r²SCAN+U run on Al1 Ga1 Mn1 O4 in #63 finished: constant-volume specific heat capacity at 298 K = 0.588 J/g·K
DFT-r2SCAN run on Ag2 In3 Ir1 Mg3 in #189 finished: maximum ρλ over the transport axes = 25.8 ×10⁻¹⁶ Ω m²
r²SCAN + spin-orbit coupling run on Fe2Ni in Cmcm finished: spin magnetization μ₀M = 2.19 T
r²SCAN+rVV10 with HSE06 band edges run on RbNaS in P4/nmm, S vacancy, in the growth that favours it most (remark: further charges may be stable) finished: formation energy at the VBM for charge state +2 = -2.82 eV, formation energy at the VBM for charge state +1 = -1.65 eV, formation energy at the VBM for charge state 0 = 0.85 eV
DFT-r2SCAN run on Nb1 O12 Y6 in #148 finished: atomic volume = 13.5 Å^3/atom
DFT-r2SCAN run on Ca1 F2 N1 Na1 Sr1 in #156, (11-20) surface finished: surface energy γ = 0.92 J m⁻²
PBEsol+D3(BJ)+U run on Eu1 Si2 Zn2 in #69 finished: net magnetic moment μ = 1.40 μ_B/atom
DFT-r2SCAN run on Ba1 Sn1 Zn1 in #187 finished: density of states at the Fermi level = 0.29 per eV per atom